First-principles data

* NiCu₄Zn in C2, pair: Cu Zn: PET-OMATPES, in a cluster expansion on structures that the potential relaxed and DFT didn't (remark: not scaled to DFT) chemical ordering energy from a cluster expansion fitted to a machine-learning potential and rescaled to DFT 17 meV atom⁻¹